Simulation summary

[r2SCAN] Ba₅Mg₁₈Si₁₃ in P6̄2m: energy above hull (E_hull) = 3 meV per atom, energy of cohesion = 3.16 eV per atom, DOS(EF) = 0.11 per eV per atom, bare electronic specific heat coefficient γ = 9.7 mJ/(mol K²), density = 3.02 g/cm³